Simulation summary

Q: What does DFT (r2SCAN) give for RbFe2Br8 in C2/m, no. 12?
A: The mean spins with what they induce (Fe) is 4.46 μB.

Q: What does DFT (r2SCAN) give for TlCrAsO6 in C2?
A: The mean spins with what they induce (Cr) is 2 μB.

Task: estimate the DFT (r2SCAN) result for BaDy2CoO5 in Immm, no. 71.
Answer: mean spins with what they induce (Co) 2.91 μB

Task: estimate the DFT (r2SCAN) result for BaCrTeO6 in C2, no. 5.
Answer: mean spins with what they induce (Cr) 2 μB

Q: What does r2SCAN+U give for Na2Co(HPO3)2 in P212121, no. 19?
A: The mean spins with what they induce (Co) is 3 μB.

Task: estimate the DFT (r2SCAN) result for Ba4PdTaO8 in Cmmm, no. 65.
Answer: mean spins with what they induce (Pd) 0.85 μB

Q: What does r2SCAN+U give for TlBa2Cr2F11 in I4/mmm?
A: The mean spins with what they induce (Cr) is 3 μB.

Q: What does r2SCAN+U give for Ca2Co(BO3)2 in C2/m, no. 12?
A: The mean spins with what they induce (Co) is 3 μB.

Task: estimate the DFT (r2SCAN) result for RbCr3Se3 in P63/m, no. 176.
Answer: mean spins with what they induce (Cr) 3.5 μB

Task: estimate the r2SCAN+U+rVV10 result for Cs2NaCrBr6 in P-3m1, no. 164.
Answer: mean spins with what they induce (Cr) 3 μB

Task: estimate the DFT (r2SCAN) result for Ba3CuRu2O9 in P21/m, no. 11.
Answer: mean spins with what they induce (Cu) 0.81 μB and mean spins with what they induce (Ru) 2.74 μB

Task: estimate the DFT (r2SCAN) result for Ca4GdO(BO3)3 in Cm.
Answer: mean spins with what they induce (Gd) 7 μB

Q: What does DFT (r2SCAN) give for VSeI in I-4m2, no. 119?
A: The mean spins with what they induce (V) is 1.99 μB.

Task: estimate the r2SCAN+U+rVV10 result for Mg2VCl6 in C2/m, no. 12.
Answer: mean spins with what they induce (V) 3 μB

Task: estimate the r2SCAN+U result for LaVF6 in Fm-3m.
Answer: mean spins with what they induce (V) 2 μB

Task: estimate the DFT (r2SCAN) result for MnIO2 in R-3m, no. 166.
Answer: mean spins with what they induce (Mn) 4.46 μB

Task: estimate the r2SCAN+U result for Na2NiCrF7 in Imma, no. 74.
Answer: mean spins with what they induce (Ni) 2 μB and mean spins with what they induce (Cr) 3 μB

Task: estimate the DFT (r2SCAN) result for SrVHO2 in P4/mmm, no. 123.
Answer: mean spins with what they induce (V) 2 μB

Q: What does DFT (r2SCAN) give for LaCuO3 in P4/mbm, no. 127 (remark: With all its spins parallel, the crystal lies 68 meV per spin above this order in r2SCAN, which is far less than in the model. So its spins don't follow the model, and none of these values can be relied on)?
A: The mean spins with what they induce (Cu) is 0.93 μB.

Q: What does DFT (r2SCAN) give for NaCu6InO8 in Pm-3, no. 200?
A: The mean spins with what they induce (Cu) is 0.73 μB.

Task: estimate the DFT (r2SCAN) result for Rb2Na4Co2O5 in P42/mnm, no. 136.
Answer: mean spins with what they induce (Co) 2.87 μB

Q: What does r2SCAN+rVV10 give for C16H12MnN8 in C2/c, no. 15?
A: The mean spins with what they induce (Mn) is 5 μB.

Task: estimate the DFT (r2SCAN) result for HfFeAs in P4/nmm.
Answer: mean spins with what they induce (Fe) 2.44 μB

Task: estimate the r2SCAN+U result for SrMoSbO6 in P-31c, no. 163.
Answer: mean spins with what they induce (Mo) 1 μB